When the (100) surface of tetragonal HfPd₅Cu₂ (I4/mmm) (8.0 Å film) is calculated with HSE06 hybrid DFT (remark: doubtful: it includes the strain energy of another functional's geometry), the γ_surf is 1.66 J/m².

When orthorhombic Zr₂RuO₆ (Pca2₁) is calculated with r2SCAN meta-GGA, the crystal density is 6.26 g cm⁻³ and the cohesive energy (E_coh) is 6.69 eV/atom.

We ran HSE06 hybrid DFT on tetragonal LaAg₂Al₂ (I4/mmm) (+1% uniaxial strain along [110]) (remark: without LO-TO splitting) and found that its top zone-centre optical mode is 339 1/cm.

We ran r²SCAN+rVV10 on Rh(CO2)(CO3) (P-1) and found that its crystal density is 3.28 g cm⁻³, its energy relative to the most stable decomposition products is 63 meV per atom and its cohesive energy (E_coh) is 5.61 eV/atom.

When tetragonal BaCa₂LaCu (P4/mmm) is calculated with r2SCAN meta-GGA, the ħω_p is 2.32 eV, the root mean square (RMS) electron velocity on the Fermi surface is 2.68 ×10⁵ m/s, the bulk resistivity × electron mean free path is 26.5 ×10⁻¹⁶ Ω m², the lowest plasma frequency ωp is 2.05 eV, the ωp,max is 2.77 eV and the ρ0λ along the best axis is 19.1 ×10⁻¹⁶ Ω m².

We ran r2SCAN meta-GGA on MgCdS2 (I-42d) (remark: signs depend on the cell's orientation) and found that its optical-phonon contribution to the Pockels tensor element r63 is -0.58 pm/V and its optical-phonon contribution to the Pockels tensor element r41 is -0.38 pm/V.

When ScCoGa2 (Pnma) is calculated with r2SCAN meta-GGA, the ε″ (interband, 0.5 eV) is 39, the ε″ (interband, 0.75 eV) is 33, the ε″ (interband, 1 eV) is 27, the ε″ (interband, 1.25 eV) is 29, the ε″ (interband, 1.5 eV) is 25 and the ε″ (interband, 2 eV) is 23.

When TaCuGaAl (Pmmm) is calculated with DFT (PBEsol), the density of states within about 0.2 eV of the Fermi energy is 0.242 states/eV per atom, the average vF is 6.811 10⁵ m/s, the Hill shear modulus is 89.32 GPa, the modulus of elasticity (Hill average) is 225.6 GPa, the free-carrier plasma energy averaged over all directions is 5.157 eV and the direction-averaged resistivity scaling figure of merit (ρ0λ) is 15.68 10⁻¹⁶ Ω m².

We ran DD-RSH-CAM on Cu on Ba's site in tetragonal BaTiO3 (P4mm) (remark: By its imaginary polar vibration the perfect crystal would distort at 0 K, and these numbers are for the undistorted form) and found that its (+1/0) defect level above the top of the valence band is 0.69 eV, its (+1/0) defect level below the bottom of the conduction band is 3.65 eV, its (0/−1) defect level above the top of the valence band is 3.91 eV and its (0/−1) defect level below the bottom of the conduction band is 0.43 eV.

We ran a dielectric-dependent hybrid + SOC on CaZr0.75Sn0.25O3/SrHfO3 on CaZr0.75Sn0.25O3(001) and found that its valence band step from SrHfO₃ to CaZr₀.₇₅Sn₀.₂₅O₃ is -0.051 eV, its theoretical energy gap of CaZr₀.₇₅Sn₀.₂₅O₃ is 6.486 eV and its theoretical energy gap of SrHfO₃ is 6.318 eV.

When interstitial vanadium in zircon ScVO₄ is calculated with DD-RSH-CAM (remark: further charges may be stable), the E_ZPL (hole capture, initial charge +1) is 2.85 eV, the E_rel (h⁺ capture at q = +1) is 1.28 eV, the mean phonon energy of the q → q + 1 hole-capture transition with q = +1 is 72 meV, the classical nonradiative hole-trapping barrier (defect charge +1 before capture) is 0.49 eV, the photoluminescence peak energy for radiative recombination of a valence-band hole with the defect in charge state +1 is 1.58 eV and the emission FWHM at 300 K for hole capture in charge state +1 is 0.76 eV.

We ran r2SCAN meta-GGA on rhombohedral Sc₃Mg₃Zn₂ (R3m) and found that its Fermi-level DOS projected onto Sc 3d orbitals (per eV per Sc atom) is 1.23 and its Fermi-level DOS projected onto Zn 3d orbitals (per eV per Zn atom) is 0.018.

We ran HSE06 hybrid DFT on the (100) surface of BaInP (Pnma) (11.4 Å film) and found that its work function is 3.42 eV.

We ran r2SCAN meta-GGA on rhombohedral SrPdO₃ (R3̄c) and found that its Pd–O nearest-neighbor distance is 2.02 Å and its Sr–O nearest-neighbor distance is 2.42 Å.

We ran r²SCAN+rVV10 on rhombohedral NpHICl (R3m) and found that its I quadrupolar coupling magnitude is 144 MHz, its highest ν_NQR(I) is 43.1 MHz, its EFG Vzz (Cl) is 0.32 ×10²¹ V/m², its ηQ(Cl) is 0.15, its Cl quadrupolar coupling magnitude is 0.638 MHz and its highest ν_NQR(Cl) is 0.320 MHz.

When the antifluorite Li₂O(111)/orthorhombic SrZnO₂(100) interface, fit 2 is calculated with r²SCAN+rVV10 with HSE06 band edges, the valence band step from SrZnO₂ to Li₂O is -0.403 eV and the conduction band step from SrZnO₂ to Li₂O is 2.41 eV.